* Al2O6Te (space group P-31m, No. 162): MPB, on r2SCAN with the gap of HSE06 shortest wavelength at which a waveguide's dispersion is anomalous 605 nm